Calculated properties

Within r2SCAN+U, FePdSbO6 (P-31c) is found to have a largest sphere-integrated spin magnetisation of 4.05 Bohr magnetons, an average spin splitting in the highest 1 eV of occupied states of 0.022 eV, a splitting between spin-up and spin-down bands averaged over the bottom 1 eV of empty states of 0.028 eV and an energy of the lowest competing magnetic order relative to the lowest altermagnetic order of 4.7 meV per magnetic atom. orthorhombic Ba2FeNi2N2 (Cmce, no. 64) was studied in r2SCAN meta-GGA, where its largest sphere-integrated spin magnetisation equals 2.45 Bohr magnetons and its energy of the lowest competing magnetic order relative to the lowest altermagnetic order equals -23 meV per magnetic atom.